compound	symmetry	case	theory	remark	result
wurtzite BeTe	No. 186	iron on the beryllium site	r2SCAN with HSE06 band edges	-	(0/1+) donor level above the valence band 0.19 eV; (0/1+) donor level below the conduction band 2.73 eV; (1-/0) acceptor level above the valence band 1.61 eV; (1-/0) acceptor level below the conduction band 1.31 eV
Aurivillius-phase SrBi2Ta2O9	No. 36	lithium on the strontium site	DD-RSH-CAM	-	(0/1+) donor level above the valence band 1.04 eV; (0/1+) donor level below the conduction band 3.51 eV; (1-/0) acceptor level above the valence band 1.24 eV; (1-/0) acceptor level below the conduction band 3.31 eV
InGaZnO4 glass	-	niobium on the zinc site, averaged over sites	HSE06	this method failed its lab check; a learned potential made the glass; only 2 of 6 sites gave a value	(2+/3+) triple donor level above the valence band 3.36 eV
KLaS2	R-3m	Mg on La's site	r2SCAN+rVV10 with HSE06 band edges	-	(1+/3+) transition level above the valence band 0.65 eV; (1+/3+) transition level below the conduction band 2.84 eV; (0/1+) donor level above the valence band 0.93 eV; (0/1+) donor level below the conduction band 2.56 eV; (1-/0) acceptor level above the valence band 0.99 eV; (1-/0) acceptor level below the conduction band 2.50 eV
scheelite LuNbO4	-	niobium-on-lutetium antisite defect	r2SCAN with HSE06 band edges	further charges may be stable	(1+/2+) double donor level above the valence band 3.42 eV; (1+/2+) double donor level below the conduction band 1.93 eV; (0/1+) donor level above the valence band 4.07 eV
antiperovskite Ca3SnO	Pm-3m	F on O's site	HSE06	-	(0/1+) donor level above the valence band 0.37 eV; (0/1+) donor level below the conduction band 0.00 eV
sulvanite Cu3VS4	No. 215	copper-on-vanadium antisite defect	HSE06	-	(1-/0) acceptor level above the valence band 0.61 eV; (1-/0) acceptor level below the conduction band 1.42 eV; (2-/1-) double acceptor level above the valence band 1.86 eV; (2-/1-) double acceptor level below the conduction band 0.17 eV
ScPSe3S	P-1	Sc vacancy	r2SCAN+rVV10 with HSE06 band edges	-	(2-/1-) double acceptor level above the valence band 1.55 eV; (2-/1-) double acceptor level below the conduction band 0.45 eV; (3-/2-) triple acceptor level above the valence band 1.71 eV; (3-/2-) triple acceptor level below the conduction band 0.29 eV
LaZn3As3	Pnma	La on Zn's site, site 4c at 0.05 0.25 0.77	DD-RSH-CAM	further charges may be stable	(0/1+) donor level above the valence band 0.32 eV; (0/1+) donor level below the conduction band 0.00 eV
Cu2CdSnS4	No. 31	antimony on the tin site	r2SCAN with HSE06 band edges	-	(0/1+) donor level above the valence band 0.68 eV; (0/1+) donor level below the conduction band 0.45 eV; (1-/0) acceptor level above the valence band 0.75 eV; (1-/0) acceptor level below the conduction band 0.38 eV
beta-SnB4O7	-	tin vacancy defect	r2SCAN with HSE06 band edges	further charges may be stable	(2-/1-) double acceptor level above the valence band 1.23 eV; (2-/1-) double acceptor level below the conduction band 3.57 eV
AgZnPS4	Pna21	Sr on Ag's site	r2SCAN with HSE06 band edges	-	(1-/1+) transition level above the valence band 2.44 eV; (1-/1+) transition level below the conduction band 0.96 eV
LiGeBO4	No. 82	manganese on the lithium site	HSE06	-	(1+/2+) double donor level above the valence band 1.05 eV; (1+/2+) double donor level below the conduction band 5.74 eV; (1-/1+) transition level above the valence band 5.22 eV; (1-/1+) transition level below the conduction band 1.56 eV
Ga2TeS2	No. 109	interstitial hydrogen	HSE06	-	(1-/1+) transition level above the valence band 1.89 eV; (1-/1+) transition level below the conduction band 1.13 eV
monoclinic ZrO2	P21/c	Ca on Zr's site	PBE0	the host may rearrange around Ca_Zr(0)	(2-/0) transition level above the valence band 1.64 eV
Ba2InGaO5	No. 74	nitrogen on the oxygen site, Wyckoff position 4c at (0.25, 0.25, 0.25)	r2SCAN with HSE06 band edges	-	(1-/0) acceptor level above the valence band 1.35 eV; (1-/0) acceptor level below the conduction band 1.56 eV
Al5C3N	No. 194	oxygen on the nitrogen site	r2SCAN with HSE06 band edges	-	(0/1+) donor level above the valence band 2.30 eV; (0/1+) donor level below the conduction band 0.02 eV
Hf7ZrO16	No. 1	niobium on the hafnium site, Wyck. 1a, frac. coords. 0.02 0.02 0.5	HSE06	-	(0/1+) donor level above the valence band 3.61 eV; (0/1+) donor level below the conduction band 2.30 eV; (1-/0) acceptor level above the valence band 4.22 eV; (1-/0) acceptor level below the conduction band 1.69 eV
rhombohedral LaAlO3	No. 167	interstitial lanthanum	r2SCAN with HSE06 band edges	-	(2+/3+) triple donor level above the valence band 3.97 eV; (2+/3+) triple donor level below the conduction band 1.34 eV; (0/2+) transition level above the valence band 4.83 eV; (0/2+) transition level below the conduction band 0.48 eV
SrGa2Ge2O8	No. 14	lithium on the strontium site	r2SCAN with HSE06 band edges	-	(1-/0) acceptor level above the valence band 1.61 eV; (1-/0) acceptor level below the conduction band 3.53 eV
Zr2SeS3	No. 12	chlorine on the sulfur site, 4i site at (0.37, 0, 0.05)	HSE06	-	(0/1+) donor level above the valence band 1.33 eV; (0/1+) donor level below the conduction band 0.01 eV
Cu3Ga3Te4Se2	No. 5	nitrogen on the selenium site, Wyckoff position 4c at (0.16, 0.75, 0.66)	HSE06	-	(1-/0) acceptor level above the valence band 0.03 eV; (1-/0) acceptor level below the conduction band 1.28 eV
CdSe	No. 186	selenium vacancy defect, Wyckoff site 2b, x = 1/3, y = 2/3, z = 0.44	DD-RSH-CAM	further charges may be stable	(0/2+) transition level above the valence band 1.46 eV; (0/2+) transition level below the conduction band 0.60 eV
bixbyite In2O3	No. 206	zinc-zirconium pair (Zn_{In}–Zr_{In})	PBE0	-	(1+/2+) double donor level above the valence band 0.55 eV; (0/1+) donor level above the valence band 0.89 eV
Ba3(AsO4)2	No. 166	chlorine on the oxygen site, Wyckoff position 6c at (0, 0, 0.33)	HSE06	-	(1-/1+) transition level above the valence band 3.63 eV; (1-/1+) transition level below the conduction band 2.65 eV
Cu2MgSiSe3S	No. 8	sulfur vacancy defect	HSE06	-	(0/2+) transition level above the valence band 0.57 eV; (0/2+) transition level below the conduction band 1.65 eV
MgSnSb2	No. 122	tin-on-antimony antisite defect	HSE06	-	(1-/0) acceptor level above the valence band 0.43 eV; (1-/0) acceptor level below the conduction band 0.59 eV
Mg2ZnN2	No. 139	carbon on the nitrogen site	r2SCAN with HSE06 band edges	-	(2+/3+) triple donor level above the valence band 0.31 eV; (2+/3+) triple donor level below the conduction band 1.02 eV; (1-/0) acceptor level above the valence band 1.12 eV; (1-/0) acceptor level below the conduction band 0.21 eV
luzonite-type InGa3P4	No. 215	oxygen on the phosphorus site	r2SCAN with HSE06 band edges	-	(1-/1+) transition level above the valence band 1.10 eV; (1-/1+) transition level below the conduction band 0.94 eV
ZnAl2Te4	No. 82	interstitial aluminum	HSE06	-	(1+/3+) transition level above the valence band 1.20 eV; (1+/3+) transition level below the conduction band 1.24 eV
MgScGaO4	Imma	Ga vacancy	HSE06	-	(3-/2-) triple acceptor level above the valence band 2.18 eV; (3-/2-) triple acceptor level below the conduction band 2.60 eV
Mg2Cd2Te3Se	No. 5	interstitial hydrogen	r2SCAN+rVV10 with HSE06 band edges	-	(1-/1+) transition level above the valence band 1.28 eV; (1-/1+) transition level below the conduction band 1.04 eV